At the PBEsol, harmonic, at constant volume level, ScAuSi (P63mc) (element: Au) shows an isochoric heat capacity at T = 298 K from harmonic lattice dynamics (DFT-PBEsol) of 68.7 J/(mol K). According to PBEsol, harmonic, at constant volume, L12 Al<sub>3</sub>Y (element: Al) has an isochoric heat capacity at T = 298 K from harmonic lattice dynamics (DFT-PBEsol) of 90.8 J/(mol K). According to PBEsol, harmonic, at constant volume, CsCl-type CaPd (Pm-3m) has an isochoric heat capacity at T = 298 K from harmonic lattice dynamics (DFT-PBEsol) of 48.2 J/(mol K).